Simulation summary

VAl2Fe (Cccm) was studied in DFT (PBEsol), where its volume of the conventional unit cell (16 atoms) equals 209.9 Å³ and its volume per atom equals 13.12 Å³.
HfZr3Nb (P-1) was studied in DFT (PBEsol), where its volume of the conventional unit cell (Z = 2) equals 210.6 Å³.
Rb4HClBr2 (P2/m) was studied in r²SCAN-L, where its volume of the conventional unit cell (Z = 1) equals 288.4 Å³.
Within PET-OMat-S (machine-learned potential), Ti3VO8 (Immm) is found to have a volume of the conventional unit cell (24 atoms) of 254.8 Å³.
Within PBE+D3, Ga4AlSbAs4 (I-4m2) is found to have a volume of the conventional unit cell of 494.9 Å³, a number of formula units Z of 2 and a volume per atom of 24.75 Å³.
Within optPBE-vdW, LaYPtZn (Amm2) is found to have a volume of the conventional unit cell of 198.9 Å³ and a number of formula units Z of 2.
Within PET-OMat-S+D3(BJ) (machine-learned potential), BeCdHg2Zn4Se4Te4 (Fmm2) is found to have a volume of the conventional unit cell of 1710 Å³ and a number of formula units Z of 4.
Rb3Y(BO3)2 (P-3m1) was studied in r2SCAN meta-GGA, where its volume of the conventional unit cell equals 192.7 Å³, its number of atoms in the cell equals 12 and its volume per atom equals 16.06 Å³.
GdLuO3 (R-3) was studied in r2SCAN meta-GGA, where its volume of the conventional unit cell (hexagonal axes, Z = 6) equals 432.6 Å³.
Within DFT-LDA, Hf2NbGa (P4/mmm) is found to have a volume of the conventional unit cell of 71.99 Å³ and a number of formula units Z of 1.
Within DFT (PBE), LuAsTe (Cmcm) is found to have a volume of the conventional unit cell (12 atoms) of 354.1 Å³ and a volume per atom of 29.51 Å³.
Within PBE+D3, GaAlSb2 (P3m1) is found to have a volume of the conventional unit cell of 117.9 Å³ and a number of atoms in the cell of 4.
BaCdZn2F8 (P-1) was studied in r2SCAN meta-GGA, where its volume of the conventional unit cell (Z = 1) equals 176.5 Å³ and its volume per atom equals 14.71 Å³.
Within WC, Pb3Zr2SnO9 (Pm) is found to have a volume of the conventional unit cell (15 atoms) of 215.8 Å³.
Within PET-OMAD-S (machine-learned potential), lithium sulfide (Li2S) (Pnma) is found to have a volume of the conventional unit cell (Z = 4) of 168.5 Å³.
Ti6CN2 (P-31m) was studied in HISS (remark: doubtful), where its volume of the conventional unit cell equals 110.6 Å³ and its number of formula units Z equals 1.
Within PET-OMat-S (machine-learned potential), hexagonal dicobalt germanide is found to have a volume of the conventional unit cell of 69.45 Å³ and a number of atoms in the cell of 6.
Within r²SCAN+rVV10, Cs6ReAs4 (P63mc) is found to have a volume of the conventional unit cell (22 atoms) of 910.1 Å³ and a volume per atom of 41.37 Å³.
Within r²SCAN+rVV10, C14H18Cl3NO2S (P21) is found to have a volume of the conventional unit cell (Z = 2) of 815.9 Å³ and a volume per atom of 10.46 Å³.
CrTe2I (C2/m) was studied in r²SCAN+D3(BJ), where its volume of the conventional unit cell (16 atoms) equals 498.9 Å³.
Within r2SCAN meta-GGA, Al2InSe2S2 (Cm) is found to have a volume of the conventional unit cell (14 atoms) of 288.9 Å³ and a volume per atom of 20.63 Å³.
Within DFT (PBEsol), CoCu7Pd (Imm2) is found to have a volume of the conventional unit cell of 209.8 Å³ and a number of formula units Z of 2.
wurtzite GaP (P63mc) was studied in MACE-MPA-0 (machine-learned potential), where its volume of the conventional unit cell equals 83.97 Å³ and its number of atoms in the cell equals 4.
Within r2SCAN meta-GGA, TaMoMn4 (F-43m) is found to have a volume of the conventional unit cell (Z = 4) of 337.7 Å³.
GaBP2 (R3m) was studied in r2SCAN meta-GGA, where its volume of the conventional unit cell (hexagonal axes) equals 189.7 Å³, its number of atoms in the cell equals 12 and its volume per atom equals 15.81 Å³.
LaYCu2Ge2 (P-3m1) was studied in HSE06 hybrid DFT, where its volume of the conventional unit cell equals 123.6 Å³ and its number of formula units Z equals 1.
Within DFT (PBE), lutetium tantalate (LuTaO4) (P21) is found to have a volume of the conventional unit cell (12 atoms) of 141.4 Å³.
Ru2CuNi (Pmmm) was studied in DFT (PBE), where its volume of the conventional unit cell equals 50.83 Å³, its number of atoms in the cell equals 4 and its volume per atom equals 12.71 Å³.
Ba2TiNbS6 (P-3m1) was studied in CHGNet 0.3.0 (machine-learned potential), where its volume of the conventional unit cell (10 atoms) equals 237.5 Å³ and its volume per atom equals 23.75 Å³.
Ti2GeO (R3m) was studied in r²SCAN-L, where its volume of the conventional unit cell (hexagonal axes, Z = 3) equals 153.9 Å³ and its volume per atom equals 12.83 Å³.
Within DFT (PBEsol), CoCuAl (P3m1) is found to have a volume of the conventional unit cell (3 atoms) of 35.78 Å³ and a volume per atom of 11.93 Å³.
Within PET-OMAD-S (machine-learned potential), IrGa (P63/mmc) is found to have a volume of the conventional unit cell (Z = 2) of 62.69 Å³.